| Crystal | Space group | Method | Result |
|---|---|---|---|
| cubic rubidium niobate (RbNbO$_{3}$) | I$\bar{4}$3m | r2SCAN+rVV10 | shear modulus 45 GPa; Young's modulus 118 GPa |
| rhombohedral indium selenide chloride (InSeCl) | R3m | HSE06 | theoretical least direct gap 2.51 eV |
| LiSi2BO6 | C2 | r2SCAN | theoretical band gap 6.63 eV |
| rhombohedral Bi$_{2}$MgI$_{2}$ | R$\bar{3}$m | HSE06 | theoretical least direct gap 0.95 eV |